Formula  Symmetry  Method  Result
SrBiO3  P21/c  r2SCANh  unit cell volume 306.8 Å³; number of formula units Z 4
ZnScNb2N5  P2/m  DFT (r2SCAN)  unit cell volume 457.9 Å³; number of formula units Z 4
LaSbS$_{3}$  P2$_{1}$/c  r2SCAN+D4  unit cell volume (Z = 4) 565.0 Å³
PbSnSSe  R3m  PET-OMAD-S (machine-learned potential)  unit cell volume (hexagonal axes, Z = 3) 311.8 Å³
sodium lanthanum sulfide (NaLaS$_{2}$)  R$\bar{3}$m  DFT-PBEsol  unit cell volume (hexagonal axes) 297.6 Å³; number of formula units Z 3
chalcopyrite zinc tin arsenide  -  HSE12s  unit cell volume 408.1 Å³; number of atoms in the cell 16; volume per atom 25.50 Å³
rubidium magnesium nickel fluoride RbMgNiF$_{6}$  Imma  PBE+U  unit cell volume (36 atoms) 542.9 Å³
lanthanum silver oxide LaAgO  P4/nmm  DFT (r2SCAN)  unit cell volume (Z = 2) 128.4 Å³
CsAlBP2O8(OH)  P21/c  DFT (r2SCAN)  unit cell volume 744.0 Å³; number of atoms in the cell 60
Pb$_{3}$O$_{2}$F$_{2}$  Immm  r2SCAN+rVV10  unit cell volume (14 atoms) 260.8 Å³; volume per atom 18.63 Å³
Cd$_{3}$Ge$_{3}$S$_{2}$Se$_{2}$Te$_{2}$  Cm  DFT (r2SCAN)  unit cell volume (Z = 2) 574.8 Å³
ordered LiMg$_{0.5}$Zn$_{0.5}$N  R3m  r2SCAN+rVV10  unit cell volume (hexagonal axes, 18 atoms) 176.4 Å³
ordered Sr$_{0.5}$Ca$_{0.5}$F  R$\bar{3}$m  PET-MAD-S 1.6 (machine-learned potential)  unit cell volume (hexagonal axes, 12 atoms) 276.2 Å³
lead gallium hafnium chloride PbGa$_{2}$HfCl$_{8}$  P2/m  r2SCAN+rVV10  unit cell volume (12 atoms) 354.2 Å³
VCu$_{2}$ intermetallic  Immm  DFT-PBEsol  unit cell volume 70.83 Å³; number of formula units Z 2
Zr$_{4}$W$_{2}$C$_{3}$P$_{3}$  C2/c  DFT (r2SCAN)  unit cell volume 695.0 Å³; number of formula units Z 4; volume per atom 14.48 Å³
cesium lutetium iron oxide CsLuFeO$_{3}$  Cmcm  r2SCAN+U  unit cell volume (Z = 4) 426.5 Å³
ZnInNS  R3m  r2SCAN+rVV10  unit cell volume (hexagonal axes, Z = 6) 413.3 Å³
lead tin telluride Pb$_{3}$SnTe$_{4}$  C2/m  DFT-PBEsol  unit cell volume (Z = 2) 522.2 Å³; volume per atom 32.64 Å³
lanthanum iron aluminum selenide La$_{2}$FeAlSe$_{6}$  Fm$\bar{3}$m  DFT-PBEsol  unit cell volume 890.8 Å³; number of atoms in the cell 40
Li2ClBr  R-3m  DFT-PBEsol  unit cell volume (hexagonal axes) 216.1 Å³; number of atoms in the cell 12
rubidium platinum sulfide RbPt$_{2}$S$_{3}$  R$\bar{3}$m  DFT (r2SCAN)  unit cell volume (hexagonal axes, Z = 6) 880.6 Å³
titanium cobalt silicide TiCoSi  P4/nmm  DFT (LDA)  unit cell volume 76.09 Å³; number of formula units Z 2
MgTiIrAl  F-43m  DFT (r2SCAN)  unit cell volume (Z = 4) 240.0 Å³; volume per atom 15.00 Å³
yttrium indium oxide Y$_{4}$In$_{2}$O  P2$_{1}$/m  DFT (r2SCAN)  unit cell volume 370.3 Å³; number of atoms in the cell 14; volume per atom 26.45 Å³
RuO2  P42/mnm  GFN1-xTB (tight binding)  unit cell volume (Z = 2) 63.37 Å³
cobalt ruthenium silicide CoRu$_{2}$Si$_{6}$  P$\bar{3}$m1  DFT-PBE  unit cell volume 129.1 Å³; number of atoms in the cell 9
CuInTeS  Cc  DFT (r2SCAN)  unit cell volume 406.1 Å³; number of formula units Z 4
CuMgMnPtSe$_{4}$  P3m1  r2SCAN+rVV10  unit cell volume 1532 Å³; number of atoms in the cell 80
lanthanum palladium gold phosphide La$_{2}$Pd$_{3}$AuP$_{4}$  P$\bar{4}$m2  DFT (r2SCAN)  unit cell volume 184.5 Å³; number of atoms in the cell 10
lanthanum oxide La$_{4}$O$_{3}$  I4/mmm  MACE-MPA-0 (machine-learned potential)  unit cell volume (Z = 2) 268.5 Å³
AsP5  Cm  r2SCAN+D3(BJ)  unit cell volume (Z = 2) 244.2 Å³